{"compound": "tetragonal SnGeSi₁₄", "space_group": "P4̄2m", "method": "PET-OMat-S (machine-learned potential)", "cell volume V [Å³]": 342.2, "number of formula units Z": 1}
{"compound": "Hf3NiO", "space_group": "Cmcm", "method": "r2SCAN", "unit cell volume [Å³]": 308.3, "number of formula units Z": 4, "volume per atom [Å³]": 15.42}
{"compound": "orthorhombic InAl₂N₂As", "space_group": "Imm2", "method": "PBEsol", "volume of the conventional unit cell [Å³]": 182.9, "number of formula units Z": 2}
{"compound": "tetragonal TaNb₃W₂Mo₂", "space_group": "I4mm", "method": "PBEsol", "conventional cell volume [Å³]": 262.3, "number of formula units Z": 2, "volume per atom [Å³]": 16.39}
{"compound": "orthorhombic NaCaMn₂O₅", "space_group": "Pmc2₁", "method": "r2SCAN", "conventional cell volume [Å³]": 201.8, "number of formula units Z": 2, "volume per atom [Å³]": 11.21}
{"compound": "tetragonal Nb₅Pt₂", "space_group": "I4/mmm", "method": "PBEsol", "unit cell volume (14 atoms) [Å³]": 237.1, "volume per atom [Å³]": 16.94}
{"compound": "tetragonal BaMgAu", "space_group": "P4/nmm", "method": "PBEsol", "unit cell volume (6 atoms) [Å³]": 172.6}
{"compound": "hexagonal niobium diboride", "method": "PBE", "unit cell volume (Z = 1) [Å³]": 27.84}
{"compound": "Ti8C4O3", "space_group": "R-3m", "method": "r2SCAN", "volume of the conventional unit cell (hexagonal axes, Z = 3) [Å³]": 476.1, "volume per atom [Å³]": 10.58}
{"compound": "rhombohedral BaPdInGa", "space_group": "R3m", "method": "r2SCAN", "unit cell volume (hexagonal axes) [Å³]": 324.0, "number of atoms in the cell": 12}
{"compound": "rhombohedral Cd₃ZnSe₂Te₂", "space_group": "R3m", "method": "r2SCAN", "volume of the conventional unit cell (hexagonal axes) [Å³]": 728.3, "number of formula units Z": 3}
{"compound": "monoclinic Sn₃GeO₈", "space_group": "C2/m", "method": "PET-OMat-S (machine-learned potential)", "unit cell volume [Å³]": 284.9, "number of formula units Z": 2}
{"compound": "trigonal CaAlSiH", "space_group": "P3m1", "method": "PBEsol+D3", "unit-cell volume (Z = 1) [Å³]": 65.99}
{"compound": "Rb2PdOSe", "space_group": "Imm2", "method": "r2SCAN+D3(BJ)-ATM", "cell volume [Å³]": 236.0, "number of formula units Z": 2, "volume per atom [Å³]": 23.60}
{"compound": "cubic niobium phosphide", "space_group": "Fm3̄m", "method": "PBEsol", "conventional cell volume (8 atoms) [Å³]": 126.6}
{"compound": "beta-magnesium arsenide", "space_group": "P3̄m1", "method": "LDA", "unit cell volume (5 atoms) [Å³]": 103.1, "volume per atom [Å³]": 20.62}
{"compound": "orthorhombic MgZn₅O₆", "space_group": "C222", "method": "PBEsol", "conventional cell volume [Å³]": 282.7, "number of atoms in the cell": 24, "volume per atom [Å³]": 11.78}
{"compound": "LaPdGa2", "space_group": "Cmcm", "method": "PBEsol", "unit cell volume (16 atoms) [Å³]": 331.6}
{"compound": "rhombohedral KSbS₂", "space_group": "R3̄m", "method": "r2SCAN", "unit cell volume (hexagonal axes, 12 atoms) [Å³]": 312.6, "volume per atom [Å³]": 26.05}
{"compound": "B2 AgSc", "method": "PET-MAD-S 1.6 (machine-learned potential)", "conventional cell volume [Å³]": 40.09, "number of atoms in the cell": 2}
{"compound": "rhombohedral MgAl₂Se₄", "space_group": "R3̄m", "method": "rev-vdW-DF2", "unit cell volume (hexagonal axes) [Å³]": 508.9, "number of atoms in the cell": 21, "volume per atom [Å³]": 24.24}
{"compound": "cubic Ra₂ScSbO₆", "space_group": "Fm3̄m", "method": "r2SCAN", "unit cell volume [Å³]": 577.2, "number of formula units Z": 4, "volume per atom [Å³]": 14.43}
{"compound": "trigonal Fe₇Ni₂", "space_group": "P3̄1m", "method": "PBEsol", "remark": "doubtful: the cell isn't fully relaxed", "conventional cell volume [Å³]": 90.96, "number of formula units Z": 1}
{"compound": "orthorhombic Na₂PdF₃Br", "space_group": "Amm2", "method": "r2SCAN", "cell volume V [Å³]": 234.6, "number of formula units Z": 2}